Calculated properties

## Cr2ScS4 (#74)
r2SCAN meta-GGA results
unit cell volume (28 atoms): 519.1 Å³

## LiNi6O7 (R-3)
r2SCAN+U results
volume of the conventional unit cell (hexagonal axes, 42 atoms): 375.9 Å³
volume per atom: 8.950 Å³

## Ga3AlN2As2 (Cm)
GGA-PBEsol results
unit-cell volume: 261.3 Å³
number of formula units Z: 2

## α-moly disilicide (#139)
r2SCAN meta-GGA results
volume of the unit cell (6 atoms): 80.15 Å³
volume per atom: 13.36 Å³

## CoNiCa2N2 (#47)
GGA-PBEsol results
unit cell volume: 85.80 Å³
number of atoms in the cell: 6

## L12 FeNi3 (#221)
revTPSS results
conventional cell volume (Z = 1): 42.42 Å³

## cobalt monoboride (#63)
PET-OMat-S (machine-learned potential) results
unit cell volume: 62.52 Å³
number of formula units Z: 4

## Hg2Cd2S3Se (P3m1)
AM05 results
volume of the conventional unit cell: 210.2 Å³
number of atoms in the cell: 8
volume per atom: 26.27 Å³

## InScN (#84)
r2SCAN meta-GGA results
volume of the unit cell: 214.3 Å³
number of atoms in the cell: 12

## FeNi6O7 (#15)
r2SCAN+U results
conventional cell volume (Z = 4): 521.4 Å³
volume per atom: 9.310 Å³

## NiAs-type nickel bismuthide (#194)
r2SCAN meta-GGA results
unit cell volume (Z = 2): 76.92 Å³
volume per atom: 19.23 Å³

## Al15FeC12 (#160)
r2SCAN meta-GGA results
unit cell volume (hexagonal axes): 966.0 Å³
number of formula units Z: 3

## zircon-type ZrSiO4
revPBE results
unit cell volume (Z = 4): 272.9 Å³

## Ru8Ge (I4/mmm)
GGA-PBEsol results
cell volume V: 243.3 Å³
number of formula units Z: 2

## SnSi5 (#38)
GFN1-xTB (tight binding) results
volume of the unit cell (Z = 4): 560.5 Å³
volume per atom: 23.35 Å³

## tantalum(V) chloride (#12)
revTPSS results
remark: it relaxed far from the starting structure
cell volume V (72 atoms): 3102 Å³
volume per atom: 43.08 Å³

## orthorhombic indium orthovanadate
HSE06 hybrid DFT results
unit cell volume (24 atoms): 326.9 Å³

## CrNb4TaC3 (#8)
GGA-PBEsol results
volume of the conventional unit cell (Z = 2): 235.8 Å³

## RbBi4Se7 (C2/m)
r2SCAN meta-GGA results
unit cell volume: 1620 Å³
number of formula units Z: 4

## Ag2BeGeS4 (#121)
GGA-PBEsol results
unit cell volume (Z = 2): 307.0 Å³
volume per atom: 19.19 Å³

## MoNi2 (Fd-3m)
MS2 results
cell volume: 283.8 Å³
number of atoms in the cell: 24

## Cd4OTe3 (#156)
TM results
volume of the conventional unit cell (Z = 1): 235.5 Å³

## zinc-blende indium monophosphide (#216)
PBE+D4 results
volume of the unit cell: 206.1 Å³
number of formula units Z: 4

## Pb2Ag2Sr (#129)
HSE06 hybrid DFT results
unit cell volume (10 atoms): 280.1 Å³
volume per atom: 28.01 Å³

## LuHgSn2 (P4/nmm)
GGA-PBEsol results
cell volume V: 186.3 Å³
number of formula units Z: 2
volume per atom: 23.29 Å³

## Rh3Cu6In2Sn (C2/m)
r2SCAN+D3(BJ)-ATM results
volume of the conventional unit cell: 337.6 Å³
number of formula units Z: 2

## ZrTa2 (Fd-3m)
r2SCAN meta-GGA results
unit cell volume (Z = 8): 484.0 Å³

## PtNiS2 (#53)
r2SCAN+rVV10 results
cell volume (8 atoms): 135.4 Å³

## Zr2AuCu (Cmmm)
r2SCAN+rVV10 results
unit cell volume: 146.0 Å³
number of formula units Z: 2
volume per atom: 18.25 Å³

## Pd8BaP2 (#12)
r2SCAN meta-GGA results
unit cell volume (22 atoms): 368.1 Å³

## TiNiF6 (#225)
PET-OMat-S (machine-learned potential) results
unit cell volume: 473.8 Å³
number of atoms in the cell: 32
volume per atom: 14.81 Å³

## alpha-trigermanium tetranitride
GGA-PBEsol results
unit cell volume: 349.1 Å³
number of formula units Z: 4
volume per atom: 12.47 Å³